First-principles data

r²SCAN predicts that Cu3VO6 in #2 has a volume of the unit cell of 215.2 Å³, a number of formula units Z of 2 and a volume per atom of 10.76 Å³.

r2SCAN+U predicts that RbInTiF6 in F-43m has a volume of the unit cell (36 atoms) of 630.4 Å³.

rVV10 gives ScGe2SbSe5 in P3m1 a volume of the unit cell of 233.6 Å³ and a number of atoms in the cell of 9.

rev-vdW-DF2 predicts that alpha-arsenic telluride in #12 has a volume of the unit cell (Z = 4) of 574.6 Å³ and a volume per atom of 28.73 Å³.

r²SCAN gives ZrNiGe in #62 a volume of the unit cell of 186.5 Å³ and a number of formula units Z of 4.

BEEF-vdW gives distrontium cuprate in #71 a volume of the unit cell of 182.5 Å³ and a number of atoms in the cell of 12.

PET-OMat-S (machine-learned potential) gives InGa3Sb2As2 in #160 a volume of the unit cell (hexagonal axes) of 681.4 Å³, a number of atoms in the cell of 24 and a volume per atom of 28.39 Å³.

HSE predicts that ZnGa2SiAs3P in Cm has a volume of the unit cell of 346.0 Å³ and a number of formula units Z of 2.

r²SCAN predicts that Er6Cu6BeSi5 in #157 has a volume of the unit cell of 318.6 Å³, a number of atoms in the cell of 18 and a volume per atom of 17.70 Å³.

SCAN predicts that cubic titanium carbide has a volume of the unit cell of 81.30 Å³ and a number of formula units Z of 4.

PET-MAD-S 1.6 (machine-learned potential) gives Mg2PCl in #156 a volume of the unit cell of 85.94 Å³ and a number of formula units Z of 1.

optB88-vdW predicts that delafossite silver indium oxide has a volume of the unit cell (hexagonal axes) of 181.6 Å³, a number of atoms in the cell of 12 and a volume per atom of 15.14 Å³.

SevenNet-l3i5 (machine-learned potential) predicts that WRuCu2 in #40 has a volume of the unit cell (16 atoms) of 215.7 Å³ and a volume per atom of 13.48 Å³.

GGA-PBEsol predicts that ScLa2 in #15 has a volume of the unit cell (Z = 4) of 369.5 Å³.

SevenNet-l3i5+D3(BJ) (machine-learned potential) predicts that Li2YBiS4 in C2/m has a volume of the unit cell of 320.6 Å³, a number of atoms in the cell of 16 and a volume per atom of 20.03 Å³.

SevenNet-0 (machine-learned potential) gives ZrGe2SiO8 in #1 a volume of the unit cell (Z = 2) of 440.4 Å³ and a volume per atom of 18.35 Å³.

r²SCAN predicts that T2 phase W5SiB2 has a volume of the unit cell (32 atoms) of 403.2 Å³.

PET-OMat-S (machine-learned potential) predicts that SrCaSn2TeS3 in Pm has a volume of the unit cell of 231.8 Å³, a number of formula units Z of 1 and a volume per atom of 28.97 Å³.

GGA-PBEsol gives PdNiSn2 in #99 a volume of the unit cell (4 atoms) of 70.04 Å³ and a volume per atom of 17.51 Å³.

r²SCAN predicts that CeNi9Si2 in #141 has a volume of the unit cell of 577.0 Å³ and a number of formula units Z of 4.

r2SCAN+rVV10 gives La3WN5 in #140 a volume of the unit cell of 563.0 Å³ and a number of formula units Z of 4.

r²SCAN gives TiMoSi4 in #13 a volume of the unit cell (Z = 2) of 163.9 Å³.

GGA-PBEsol predicts that GaN4 in C2/m has a volume of the unit cell (Z = 2) of 94.02 Å³.

AM05 gives 2H-CuGaO2 in P63/mmc a volume of the unit cell (Z = 2) of 87.71 Å³ and a volume per atom of 10.96 Å³.

PBE0 predicts that Cs2WO2Cl4 in #44 has a volume of the unit cell of 543.8 Å³ and a number of atoms in the cell of 18.

PET-OMAD-S (machine-learned potential) predicts that Mg2AgAlTe4 in I-42m has a volume of the unit cell (Z = 2) of 506.4 Å³.

r²SCAN gives Cd2Si2AsP3 in C2 a volume of the unit cell of 349.3 Å³ and a number of atoms in the cell of 16.

GGA-PBEsol gives In2PAs in #31 a volume of the unit cell of 214.1 Å³ and a number of formula units Z of 2.

GGA-PBE gives Ga5AlN6 in P3m1 a volume of the unit cell (Z = 1) of 138.9 Å³ and a volume per atom of 11.58 Å³.

GGA-PBE gives NaNdSe2 in #166 a volume of the unit cell (hexagonal axes, Z = 3) of 334.3 Å³.

r²SCAN predicts that BiCu3S3 in #19 has a volume of the unit cell of 538.4 Å³ and a number of formula units Z of 4.

GGA-PBEsol gives InAl2Sb3 in #156 a volume of the unit cell of 184.4 Å³ and a number of formula units Z of 1.